{"formula": "Sc3IrGaAl2Ge2", "sg": "Amm2", "xc": "r²SCAN", "unit-cell volume [Å³]": 312.7, "number of formula units Z": 2}
{"formula": "Na2NiO3", "sg": "C2/m", "xc": "r²SCAN", "unit-cell volume [Å³]": 239.0, "number of formula units Z": 4}
{"formula": "La4PTe3", "sg": "R-3m", "xc": "PET-OMat-S (machine-learned potential)", "unit-cell volume (hexagonal axes) [Å³]": 775.7, "number of formula units Z": 3}
{"formula": "monoclinic dicopper tin trisulfide", "xc": "revPBE", "unit-cell volume [Å³]": 508.1, "number of atoms in the cell": 24}
{"formula": "Ca3CuO4", "sg": "Pmmm", "xc": "r²SCAN", "unit-cell volume (Z = 1) [Å³]": 102.7}
{"formula": "InCdBiBr2Cl4", "sg": "C2", "xc": "GGA-PBEsol", "unit-cell volume [Å³]": 578.2, "number of atoms in the cell": 18, "volume per atom [Å³]": 32.12}
{"formula": "CaLa3Fe2Ti2P2N6", "sg": "P4mm", "xc": "r²SCAN", "unit-cell volume (16 atoms) [Å³]": 244.0, "volume per atom [Å³]": 15.25}
{"formula": "Y5GaN6", "sg": "P2/m", "xc": "GGA-PBEsol", "unit-cell volume (Z = 1) [Å³]": 163.7}
{"formula": "ScAg8Zn4", "sg": "I4/mmm", "xc": "r²SCAN", "unit-cell volume [Å³]": 438.1, "number of atoms in the cell": 26}
{"formula": "CsGaAl2Sb2Se2", "sg": "I-4m2", "xc": "r2SCAN+rVV10", "unit-cell volume [Å³]": 469.6, "number of atoms in the cell": 16, "volume per atom [Å³]": 29.35}
{"formula": "ScGa4N5", "sg": "I4/m", "xc": "PET-OMAD-S+D3(BJ) (machine-learned potential)", "unit-cell volume (20 atoms) [Å³]": 192.1, "volume per atom [Å³]": 9.607}
{"formula": "Ca2AuSb", "sg": "Cmcm", "xc": "r2SCAN+rVV10", "unit-cell volume [Å³]": 473.0, "number of formula units Z": 4}
{"formula": "VCo2B4", "sg": "Immm", "xc": "r²SCAN", "unit-cell volume (Z = 2) [Å³]": 107.5}
{"formula": "ZnBi2SnO6", "sg": "R3", "xc": "r²SCAN", "unit-cell volume (hexagonal axes, 30 atoms) [Å³]": 405.1}
{"formula": "CaSnGe3O9", "sg": "C2", "xc": "r²SCAN", "unit-cell volume [Å³]": 365.5, "number of atoms in the cell": 28}
{"formula": "HfGe2", "sg": "Cmcm", "xc": "r²SCAN", "unit-cell volume [Å³]": 213.1, "number of formula units Z": 4, "volume per atom [Å³]": 17.76}
{"formula": "In3Ga2Sb2As3", "sg": "R3m", "xc": "GGA-PBE", "unit-cell volume (hexagonal axes) [Å³]": 897.0, "number of atoms in the cell": 30}
{"formula": "MoWSe4", "sg": "P-6m2", "xc": "PBE+D3(BJ)", "unit-cell volume [Å³]": 118.8, "number of formula units Z": 1}
{"formula": "ordered MgSe0.5Te0.5", "sg": "R3m", "xc": "AM05", "unit-cell volume (hexagonal axes) [Å³]": 359.9, "number of atoms in the cell": 12}
{"formula": "Gd7Lu2O3N7", "sg": "R3m", "xc": "r²SCAN", "unit-cell volume (hexagonal axes) [Å³]": 841.3, "number of atoms in the cell": 57}
{"formula": "ScMnB2", "sg": "Pnma", "xc": "r²SCAN", "unit-cell volume (16 atoms) [Å³]": 171.4, "volume per atom [Å³]": 10.71}
{"formula": "CaLa2Ni4Ga2", "sg": "C2/m", "xc": "r²SCAN", "unit-cell volume (Z = 2) [Å³]": 346.6}
{"formula": "Hf4AlC2Se", "sg": "P-6m2", "xc": "GGA-PBEsol", "unit-cell volume [Å³]": 127.0, "number of atoms in the cell": 8, "volume per atom [Å³]": 15.88}
{"formula": "Nb3Ni4As4", "sg": "Pm", "xc": "r²SCAN", "unit-cell volume (Z = 1) [Å³]": 164.1}